First-principles data

Crystal & Space group & Theory & Result \\
\hline
Bi3Sn3Zr10 & P-62m & r²SCAN & bare plasma frequency ωpl 2.27 eV; RMS Fermi velocity 2.81 ×10⁵ m/s; product of resistivity and mean free path 32.0 ×10⁻¹⁶ Ω m²; lowest plasma frequency ωp 1.21 eV; maximum plasma frequency 3.54 eV; ρ × λ (best axis) 15.4 ×10⁻¹⁶ Ω m² \\
sodium monogermanide & P21/c & r²SCAN & energy separation ΔE to the next valence band 0.00 eV \\